Calculated properties

r2SCAN+U run on LiVMoO4Cl [P21/m, no. 11] finished: energy above hull = 125 meV/atom, density = 3.46 g/cm³
r²SCAN run on ThP2N4 [C2, no. 5] finished: energy above hull = 232 meV/atom, cohesive energy = 5.50 eV/atom, density = 6.80 g/cm³, formation energy with spin-orbit coupling = -0.949 eV/atom
r2SCAN+rVV10 run on C12H12Cl2CoN2 [P-1, no. 2] finished: energy above hull = 182 meV/atom, cohesive energy = 4.90 eV/atom, density = 1.68 g/cm³
r²SCAN run on ZrNb3(PO4)6 [R3, no. 146] finished: energy above hull = 0.0 meV/atom, cohesive energy = 6.04 eV/atom, density = 3.14 g/cm³
r2SCAN+rVV10 run on Ba2VSe4 [P21/m, no. 11] finished: energy above hull = 3 meV/atom, cohesive energy = 4.63 eV/atom, density = 5.06 g/cm³
r2SCAN+rVV10 run on Ba2Ag2SeS2 [C2/m] finished: energy above hull = 53 meV/atom, cohesive energy = 4.21 eV/atom, density = 5.37 g/cm³
r2SCAN+U run on Rb5PuO6 [C2/m, no. 12] finished: energy above hull = 0.0 meV/atom, density = 5.23 g/cm³
r²SCAN run on CdTaO3F [P21/m, no. 11] finished: energy above hull = 24 meV/atom, cohesive energy = 5.73 eV/atom, density = 7.23 g/cm³, formation energy with spin-orbit coupling = -2.658 eV/atom
r2SCAN+rVV10 run on C10H12I8N2Te [C2/c, no. 15] finished: energy above hull = 137 meV/atom, cohesive energy = 4.01 eV/atom, density = 3.39 g/cm³, formation energy with spin-orbit coupling = -0.103 eV/atom